At the TM level, rock-salt lanthanum monotelluride [Fm3̄m] shows a unit cell volume (8 atoms) of 265.4 Å³. According to PET-MAD-S 1.6 (machine-learned potential), orthorhombic Ag₂Ga₂Te₃Se [Fmm2] has a unit cell volume of 934.5 Å³, a number of formula units Z of 4 and a volume per atom of 29.20 Å³. At the r2SCAN level, monoclinic GdTa₄O₁₂ [Pm] shows a unit cell volume (17 atoms) of 231.7 Å³. According to r2SCAN+rVV10, NaNbV2O8 [Pnma] has a unit cell volume of 696.0 Å³ and a number of formula units Z of 4. According to SevenNet-0+D3(BJ) (machine-learned potential), rhombohedral Ca₂In₄S₇O [R3m] has a unit cell volume (hexagonal axes) of 967.7 Å³ and a number of formula units Z of 3. According to MACE-MPA-0 (machine-learned potential), orthorhombic Sn₂SbNbO₆ [Amm2] has a unit cell volume of 349.8 Å³ and a number of atoms in the cell of 20. According to r2SCAN, monoclinic Na₃HfF₇ [Cm] has a unit cell volume (Z = 2) of 299.2 Å³. At the PET-MAD-S 1.6 (machine-learned potential) level, rhombohedral Al₄SnSe₈ [R3m] shows a unit cell volume (hexagonal axes, 39 atoms) of 896.7 Å³. According to PET-OMat-S (machine-learned potential), monoclinic Cd₄SeS₂Te [Cm] has a unit cell volume of 472.0 Å³ and a number of formula units Z of 2. According to rVV10, tetragonal Mo₂Cu [I4/mmm] has a unit cell volume of 90.80 Å³ and a number of formula units Z of 2. At the r2SCAN level, cubic BaHg₃ZnTe₅ [P2₁3] shows a unit cell volume of 1408 Å³ and a number of formula units Z of 4. According to r2SCAN+rVV10, monoclinic NaF₂ [C2/m] has a unit cell volume of 150.6 Å³ and a number of formula units Z of 4.